R-3c Al2O3(0001) on F-43m AlAs(111)A was studied in r²SCAN+rVV10, where its work of separation equals 1.43 J/m², its shortest interatomic distance across the interface equals 1.88 Å and its interface dipole potential equals -1.51 eV.